{"formula": "tetragonal BaWO₄", "xc": "r²SCAN", "bulk over shear modulus": 2.42, "longitudinal sound speed [km/s]": 3.94, "transverse sound speed [km/s]": 2.03, "mean sound speed [km/s]": 2.28, "Debye temperature [K]": 265, "minimum lattice thermal conductivity [W/(m K)]": 0.68}
{"formula": "tetragonal Ti₂Co₂RhIrAl₂", "sg": "P4̄m2, #115", "xc": "r²SCAN", "remark": "metallic, and in good metals electrons carry most of the heat", "bulk over shear modulus": 1.91, "longitudinal sound speed [km/s]": 6.22, "transverse sound speed [km/s]": 3.46, "mean sound speed [km/s]": 3.85, "Debye temperature [K]": 483, "minimum lattice thermal conductivity [W/(m K)]": 1.3}